DFT results

Co4Fe3Ni in P-4m2 by PBEsol+DMFT => largest long-lived d-shell local moment in the paramagnetic state 1.716 μB, maximum instantaneous local moment of a d shell 2.335 μB, m*/m_band 2.860
KLaSiSe4 in No. 4, neutral vacancy on the Se sublattice by r²SCAN+rVV10 => net magnetic moment of the vacancy supercell relative to the pristine supercell 0.00 μB
benitoite-type BaSi4O9, Cl-on-O substitution, site 12l at 0.11 0.44 0.11, in the growth that favours it most by r²SCAN with HSE06 band edges => midgap formation energy 2.45 eV
Cu2Au6Al in No. 136 by r2SCAN meta-GGA => worst-axis ρ0λ 12.6 ×10⁻¹⁶ Ω m²
CuAgAu4 in No. 12 by r2SCAN meta-GGA => stiffness coefficient c11 178 GPa, stiffness coefficient c12 139 GPa, stiffness coefficient c13 119 GPa, stiffness coefficient c22 158 GPa, stiffness coefficient c23 134 GPa, stiffness coefficient c33 182 GPa
SrPdIn4 in No. 63, (112) facet, terminated by In over Pd by r2SCAN meta-GGA => change in distance of the outermost In atoms from the slab midplane on relaxation 0.03 angstrom
Fm-3m Pd(111) on P63mc ZnS(0001)A [4H polytype] by r²SCAN+rVV10 (remark: this method failed a lab check: work of separation) => interfacial work of separation 2.08 J/m²
Fm-3m HgF2(110)/P-3m1 BaMg2Sb2(10-11) interface by r²SCAN+rVV10 => interfacial work of separation 2.96 J/m², shortest nearest-neighbour distance across the interface 1.86 angstrom